Simulation summary

Na8SnO6 (space group R-3) / r²SCAN+rVV10 / unit-cell volume (hexagonal axes): 561.1 Å³ / number of atoms in the cell: 45
Ru (space group Im-3m, #229) / DFT-r2SCAN / unit cell volume (2 atoms): 27.86 Å³ / volume per atom: 13.93 Å³
CaPd2Cu3 (space group P6/mmm) / DFT-r2SCAN / cell volume: 95.40 Å³ / number of formula units Z: 1
Dy6 Li1 S8 (space group C2/m, #12) / DFT-r2SCAN / volume of the conventional unit cell (Z = 2): 660.3 Å³
Fr2 Hg1 O2 (space group P4₂/mnm, #136) / DFT-r2SCAN / volume of the unit cell (Z = 2): 363.3 Å³
Ga1 In1 N2 (space group P3m1, #156) / r²SCAN+rVV10 / conventional cell volume: 53.63 Å³ / number of atoms in the cell: 4 / volume per atom: 13.41 Å³
Zr4CN (space group Cmmm) / DFT-HSE06 / volume of the conventional unit cell: 197.3 Å³ / number of formula units Z: 2 / volume per atom: 16.44 Å³
Cs2InGaF6 (space group R3) / DFT-r2SCAN / cell volume (hexagonal axes): 618.3 Å³ / number of atoms in the cell: 30 / volume per atom: 20.61 Å³
Ba1 S4 Sn3 (space group R3m, #160) / r²SCAN+rVV10 / unit cell volume (hexagonal axes): 658.1 Å³ / number of formula units Z: 3
NiSiP2 (space group C2) / DFT-HSE06 / volume of the unit cell: 132.2 Å³ / number of formula units Z: 2
Cl6 La1 Rb3 (space group C2/m, #12) / DFT-HSE06 / unit-cell volume: 764.5 Å³ / number of atoms in the cell: 20
Ga1 O2 Pt1 (space group P6₃/mmc, #194) / DFT-r2SCAN / conventional cell volume: 89.60 Å³ / number of formula units Z: 2
chalcopyrite CuAlSe2 (space group I-42d) / DFT-PBEsol / volume of the conventional unit cell: 341.4 Å³ / number of formula units Z: 4
Fe2 K3 O4 (space group Fddd, #70) / DFT-r2SCAN / cell volume (Z = 8): 1127 Å³
C5 Cr1 Mo1 Si3 (space group R3m, #160) / DFT-HSE06 / unit-cell volume (hexagonal axes, Z = 3): 330.5 Å³
Br3 Cl3 Cs2 Ti1 (space group R3m, #160) / DFT-PBEsol / unit-cell volume (hexagonal axes, 27 atoms): 853.3 Å³
Hg1 Se1 Sn1 (space group P3m1, #156) / DFT-PBEsol / unit cell volume: 79.20 Å³ / number of formula units Z: 1
β-pyrochlore RbOs₂O₆ / PET-OMat-S (machine-learned potential) / conventional cell volume (72 atoms): 1078 Å³ / volume per atom: 14.97 Å³
As1 Au1 Te4 (space group C2/m, #12) / SCAN+rVV10 / unit cell volume (Z = 2): 309.8 Å³ / volume per atom: 25.82 Å³
Co1 Fe1 Sb2 Ti2 (space group R3m, #160) / DFT-PBEsol / cell volume V (hexagonal axes, 18 atoms): 299.6 Å³
alpha-ZrNI / r²SCAN+D3(BJ) / unit-cell volume (Z = 2): 145.7 Å³ / volume per atom: 24.29 Å³
Au1 Cu2 Y3 (space group P4/mmm, #123) / DFT-r2SCAN / unit-cell volume (Z = 1): 129.4 Å³
Ag2 Cs3 F6 (space group I4/mmm, #139) / r²SCAN+rVV10 / unit cell volume (22 atoms): 451.9 Å³
Ti4C3Sn (space group R-3m) / PET-OMAD-S (machine-learned potential) / cell volume V (hexagonal axes): 294.9 Å³ / number of formula units Z: 3 / volume per atom: 12.29 Å³
Nb1 Si8 W3 (space group Immm, #71) / DFT-PBE / unit cell volume (Z = 2): 334.1 Å³ / volume per atom: 13.92 Å³
Co1 Sc2 (space group C2/m, #12) / DFT-r2SCAN / unit cell volume: 231.0 Å³ / number of formula units Z: 4
Ir1 P1 Si1 (space group Pmn2₁, #31) / DFT-r2SCAN / volume of the conventional unit cell: 91.25 Å³ / number of formula units Z: 2 / volume per atom: 15.21 Å³
Zr5Ta (space group P-62m) / DFT-PBEsol / unit-cell volume (Z = 1): 129.4 Å³
Na1 Nb1 O4 Rb2 (space group Pmmn, #59) / DFT-HSE06 / unit cell volume (16 atoms): 326.1 Å³
Hf4 N4 Nb3 Ta1 (space group I4mm, #107) / SG4 / volume of the conventional unit cell: 330.2 Å³ / number of formula units Z: 2 / volume per atom: 13.76 Å³
Mo1 O6 Sn1 Sr1 (space group P312, #149) / DFT-PBEsol / cell volume: 129.6 Å³ / number of atoms in the cell: 9 / volume per atom: 14.40 Å³
Ir2 Lu1 (space group Fd-3m, #227) / DFT-PBE / cell volume V: 425.3 Å³ / number of formula units Z: 8 / volume per atom: 17.72 Å³